Q: What does DFT-r2SCAN give for Zr3RhN (space group Cmcm)?
A: The bandwidth of hyperbolic dispersion is 0.00 eV and the average interband dielectric loss factor ε″ over the 800–2500 nm band is 37.

Task: estimate the DFT-r2SCAN result for rhombohedral Pt₂Au₃ (space group R3̄m).
Answer: bandwidth of hyperbolic dispersion 0.00 eV and average interband dielectric loss factor ε″ over the 800–2500 nm band 54

Q: What does DFT-r2SCAN give for orthorhombic Sc₂NiIrAl₄ (space group Amm2)?
A: The bandwidth of hyperbolic dispersion is 0.00 eV and the average interband dielectric loss factor ε″ over the 800–2500 nm band is 31.

Task: estimate the DFT-r2SCAN result for SrCa2LaCu (space group P4/mmm).
Answer: bandwidth of hyperbolic dispersion 0.00 eV and average interband dielectric loss factor ε″ over the 800–2500 nm band 30